According to r2SCAN + spin-orbit coupling, tetragonal Co6SiV (P4/mmm, #123) has an orbital moments (spins along c, V) of -0.017 μB and an orbital moments (spins along a, V) of -0.015 μB.
According to r2SCAN + spin-orbit coupling, hexagonal Co2S6Ta9 (P-62m, #189) has an orbital moments (spins along c, Co) of 0.050 μB and an orbital moments (spins along a, Co) of 0.063 μB.
At the r2SCAN + spin-orbit coupling level, orthorhombic Fe2Ir3Rh3 (Pmmm, #47) shows an orbital moments (spins along a, Fe) of 0.069 μB.
According to r2SCAN + spin-orbit coupling, HfMnFe4 (F-43m) has an orbital moments (spins along a, Hf) of -0.034 μB, an orbital moments (spins along a, Mn) of -0.007 μB and an orbital moments (spins along a, Fe) of 0.036 μB.
According to r2SCAN + spin-orbit coupling, LaCoPdSi2 (I-4m2) has an orbital moments (spins along c, Co) of 0.064 μB and an orbital moments (spins along [1 −1 0], Co) of 0.064 μB.
According to r2SCAN + spin-orbit coupling, cubic CoInNiTi (F-43m, #216) has an orbital moments (spins along a, Co) of 0.048 μB and an orbital moments (spins along a, Ni) of 0.026 μB.
At the r2SCAN + spin-orbit coupling level, Mg2Co3Ni (R-3m) shows an orbital moments (spins along c, Co) of 0.084 μB, an orbital moments (spins along c, Ni) of 0.043 μB, an orbital moments (spins along a, Co) of 0.071 μB and an orbital moments (spins along a, Ni) of 0.045 μB.
At the r2SCAN + spin-orbit coupling level, O3-NaTiS2 (R-3m) shows an orbital moments (spins along a, Ti) of -0.017 μB.
According to r2SCAN + spin-orbit coupling, orthorhombic Co2Ir3Pt2 (Cmmm, #65) has an orbital moments (spins along a, Pt) of 0.063 μB.
At the r2SCAN + spin-orbit coupling level, Li2MnVF6 (R3) shows an orbital moments (spins along c, V) of -0.027 μB and an orbital moments (spins along a, V) of -0.026 μB.